DFT results

r²SCAN + spin-orbit coupling predicts that AgBiCr2O8 (No. 82) has a valence spin splitting of 96 meV and a conduction spin splitting of 65 meV.
r²SCAN + spin-orbit coupling predicts that K2NbOF5 (No. 79) has a valence spin splitting of 2 meV and a conduction spin splitting of 0.00 meV.
r²SCAN + spin-orbit coupling gives PtGeO4 (No. 10) a valence spin splitting of 0.00 meV, a valence spin splitting coefficient α of 0.00 eV Å, a conduction spin splitting of 0.00 meV and a conduction spin splitting coefficient α of 0.00 eV Å.
r²SCAN + spin-orbit coupling gives C8H11NO7 (No. 2) a valence spin splitting of 0.00 meV, a valence spin splitting coefficient α of 0.00 eV Å, a conduction spin splitting of 0.00 meV and a conduction spin splitting coefficient α of 0.00 eV Å.